DFT results

r²SCAN run on AuCuTi4 (space group P4/mmm) finished: ΔE_hull = 64 meV/atom, cohesive energy (E_coh) = 4.58 eV/atom, DOS(EF) = 0.46 per eV per atom, γ_band = 6.60 mJ/(mol K²), crystal density = 7.78 g/cm3, DFT+SOC formation energy = -0.253 eV/atom
r²SCAN run on PdNb6Ta (space group I4/mmm) finished: ΔE_hull = 50 meV/atom, cohesive energy (E_coh) = 6.39 eV/atom, DOS(EF) = 0.75 per eV per atom, γ_band = 14.08 mJ/(mol K²), crystal density = 9.96 g/cm3, DFT+SOC formation energy = -0.061 eV/atom
r²SCAN run on ZrScC (space group C2/m) finished: ΔE_hull = 50 meV/atom, cohesive energy (E_coh) = 6.42 eV/atom, DOS(EF) = 0.64 per eV per atom, γ_band = 4.53 mJ/(mol K²), crystal density = 4.71 g/cm3
r²SCAN run on Pt7Ge2Sb (space group I4/mmm) finished: ΔE_hull = 36 meV/atom, cohesive energy (E_coh) = 5.33 eV/atom, DOS(EF) = 0.29 per eV per atom, γ_band = 6.7 mJ/(mol K²), crystal density = 16.33 g/cm3, DFT+SOC formation energy = -0.278 eV/atom
r2SCAN+rVV10 run on Ca2Sb (space group P4/nmm) finished: ΔE_hull = 57 meV/atom, cohesive energy (E_coh) = 3.42 eV/atom, DOS(EF) = 0.12 per eV per atom, γ_band = 0.87 mJ/(mol K²), crystal density = 3.63 g/cm3, DFT+SOC formation energy = -1.008 eV/atom [experimental value: Ca2Sb (I4mm): density 3.65 g/cm³ (single crystal)]
r²SCAN run on Sr2CuAu4Si3 (space group P-4m2) finished: ΔE_hull = 47 meV/atom, cohesive energy (E_coh) = 4.02 eV/atom, DOS(EF) = 0.32 per eV per atom, γ_band = 7.6 mJ/(mol K²), crystal density = 9.30 g/cm3, DFT+SOC formation energy = -0.524 eV/atom
r2SCAN+rVV10 run on Y4TeSe3 (space group Pm-3m) finished: ΔE_hull = 80 meV/atom, cohesive energy (E_coh) = 5.36 eV/atom, DOS(EF) = 0.52 per eV per atom, γ_band = 9.84 mJ/(mol K²), crystal density = 5.96 g/cm3, DFT+SOC formation energy = -1.862 eV/atom
r²SCAN run on Ca6PN2 (space group C2/m) finished: ΔE_hull = 92 meV/atom, cohesive energy (E_coh) = 3.73 eV/atom, DOS(EF) = 0.04 per eV per atom, γ_band = 0.81 mJ/(mol K²), crystal density = 2.26 g/cm3
r²SCAN run on Ru3Co (space group P63/mmc) finished: ΔE_hull = 128 meV/atom, cohesive energy (E_coh) = 5.78 eV/atom, DOS(EF) = 0.99 per eV per atom, γ_band = 9.36 mJ/(mol K²), crystal density = 11.77 g/cm3
r²SCAN run on Ti4C2O (space group C2/m) finished: ΔE_hull = 87 meV/atom, cohesive energy (E_coh) = 6.66 eV/atom, DOS(EF) = 0.41 per eV per atom, γ_band = 6.86 mJ/(mol K²), crystal density = 4.85 g/cm3
r²SCAN run on Gd3CO2 (space group Immm) finished: ΔE_hull = 0.0 meV/atom, cohesive energy (E_coh) = 6.50 eV/atom, DOS(EF) = 0.19 per eV per atom, γ_band = 2.64 mJ/(mol K²), crystal density = 9.26 g/cm3
r2SCAN+rVV10 run on Y4As2TeSe (space group P2/m) finished: ΔE_hull = 23 meV/atom, cohesive energy (E_coh) = 5.46 eV/atom, DOS(EF) = 0.37 per eV per atom, γ_band = 6.96 mJ/(mol K²), crystal density = 5.81 g/cm3, DFT+SOC formation energy = -1.872 eV/atom
r2SCAN+rVV10 run on Bi4Ag3YBa2 (space group P-4m2) finished: ΔE_hull = 107 meV/atom, cohesive energy (E_coh) = 3.45 eV/atom, DOS(EF) = 0.40 per eV per atom, γ_band = 9.5 mJ/(mol K²), crystal density = 8.24 g/cm3, DFT+SOC formation energy = -0.585 eV/atom
r²SCAN run on AlCoFeSi (space group Pmmm) finished: ΔE_hull = 22 meV/atom, cohesive energy (E_coh) = 4.81 eV/atom, DOS(EF) = 0.13 per eV per atom, γ_band = 1.28 mJ/(mol K²), crystal density = 6.61 g/cm3
r²SCAN run on Sc4CTe2S (space group P2/m) finished: ΔE_hull = 58 meV/atom, cohesive energy (E_coh) = 5.29 eV/atom, DOS(EF) = 0.39 per eV per atom, γ_band = 7.36 mJ/(mol K²), crystal density = 4.99 g/cm3, DFT+SOC formation energy = -1.385 eV/atom
r²SCAN run on Cu2YLa (space group Amm2) finished: ΔE_hull = 32 meV/atom, cohesive energy (E_coh) = 4.13 eV/atom, DOS(EF) = 0.77 per eV per atom, γ_band = 7.28 mJ/(mol K²), crystal density = 6.33 g/cm3
r²SCAN run on Al8Ir2Fe (space group Immm) finished: ΔE_hull = 42 meV/atom, cohesive energy (E_coh) = 4.90 eV/atom, DOS(EF) = 0.17 per eV per atom, γ_band = 4.5 mJ/(mol K²), crystal density = 6.76 g/cm3, DFT+SOC formation energy = -0.559 eV/atom
r²SCAN run on Sc8C3O3N (space group R-3m) finished: ΔE_hull = 17 meV/atom, cohesive energy (E_coh) = 6.56 eV/atom, DOS(EF) = 0.19 per eV per atom, γ_band = 6.9 mJ/(mol K²), crystal density = 3.99 g/cm3
r²SCAN run on TiTa14Nb (space group Cmmm) finished: ΔE_hull = 21 meV/atom, cohesive energy (E_coh) = 7.64 eV/atom, DOS(EF) = 1.29 per eV per atom, γ_band = 48.5 mJ/(mol K²), crystal density = 15.43 g/cm3, DFT+SOC formation energy = 0.009 eV/atom
r²SCAN run on Ga9Ir3Sr2 (space group C2/c) finished: ΔE_hull = 0.0 meV/atom, cohesive energy (E_coh) = 4.19 eV/atom, DOS(EF) = 0.34 per eV per atom, γ_band = 11.1 mJ/(mol K²), crystal density = 9.32 g/cm3, DFT+SOC formation energy = -0.578 eV/atom
r²SCAN run on PtRh2Nb3 (space group P4/mmm) finished: ΔE_hull = 20 meV/atom, cohesive energy (E_coh) = 6.51 eV/atom, DOS(EF) = 0.79 per eV per atom, γ_band = 11.16 mJ/(mol K²), crystal density = 11.9 g/cm3, DFT+SOC formation energy = -0.534 eV/atom
r2SCAN+rVV10 run on VHfSe4 (space group C2/m) finished: ΔE_hull = 61 meV/atom, cohesive energy (E_coh) = 4.88 eV/atom, DOS(EF) = 0.25 per eV per atom, γ_band = 3.48 mJ/(mol K²), crystal density = 6.43 g/cm3, DFT+SOC formation energy = -1.144 eV/atom
r²SCAN run on In2Ni4La3 (space group C2/m) finished: ΔE_hull = 69 meV/atom, cohesive energy (E_coh) = 4.30 eV/atom, DOS(EF) = 0.63 per eV per atom, γ_band = 13.41 mJ/(mol K²), crystal density = 7.58 g/cm3
r²SCAN run on Nb2Cr3Si (space group P63/mmc) finished: ΔE_hull = 94 meV/atom, cohesive energy (E_coh) = 4.90 eV/atom, DOS(EF) = 0.38 per eV per atom, γ_band = 5.34 mJ/(mol K²), crystal density = 7.48 g/cm3
r²SCAN run on PtZn4 (space group Im-3m) finished: ΔE_hull = 70 meV/atom, cohesive energy (E_coh) = 2.61 eV/atom, DOS(EF) = 0.11 per eV per atom, γ_band = 1.30 mJ/(mol K²), crystal density = 8.11 g/cm3, DFT+SOC formation energy = -0.297 eV/atom
r2SCAN+rVV10 run on HfLaSb (space group I4/mmm) finished: ΔE_hull = 171 meV/atom, cohesive energy (E_coh) = 5.41 eV/atom, DOS(EF) = 0.76 per eV per atom, γ_band = 5.34 mJ/(mol K²), crystal density = 8.82 g/cm3, DFT+SOC formation energy = -0.842 eV/atom
r²SCAN run on AlB2-type ZrB2 finished: ΔE_hull = 0.0 meV/atom, cohesive energy (E_coh) = 7.09 eV/atom, DOS(EF) = 0.09 per eV per atom, γ_band = 0.66 mJ/(mol K²), crystal density = 6.07 g/cm3 [experimental value: cohesive energy 7.11 eV per atom (hexagonal, atomization energy from thermochemical data at 298 K), Sommerfeld coefficient 0.93 mJ/(mol K²), density 6.1 g/cm³ (hexagonal, hP3)]
r²SCAN run on TmZn5 (space group P63/mmc) finished: ΔE_hull = 11 meV/atom, DOS(EF) = 0.24 per eV per atom, γ_band = 3.48 mJ/(mol K²), crystal density = 8.43 g/cm3
r²SCAN run on YCo12B6 (space group R-3m) finished: ΔE_hull = 22 meV/atom, cohesive energy (E_coh) = 5.40 eV/atom, DOS(EF) = 0.58 per eV per atom, γ_band = 26.0 mJ/(mol K²), crystal density = 7.71 g/cm3
r²SCAN run on PdNi4W (space group F-43m) finished: ΔE_hull = 35 meV/atom, cohesive energy (E_coh) = 5.14 eV/atom, DOS(EF) = 0.77 per eV per atom, γ_band = 10.92 mJ/(mol K²), crystal density = 12.33 g/cm3, DFT+SOC formation energy = -0.023 eV/atom
r²SCAN run on BiAlAu3 (space group P-1) finished: ΔE_hull = 100 meV/atom, cohesive energy (E_coh) = 3.33 eV/atom, DOS(EF) = 0.29 per eV per atom, γ_band = 3.45 mJ/(mol K²), crystal density = 13.05 g/cm3, DFT+SOC formation energy = -0.097 eV/atom
r²SCAN run on Ag5Mg5Ca2 (space group Pmmm) finished: ΔE_hull = 46 meV/atom, cohesive energy (E_coh) = 2.45 eV/atom, DOS(EF) = 0.46 per eV per atom, γ_band = 13.0 mJ/(mol K²), crystal density = 4.60 g/cm3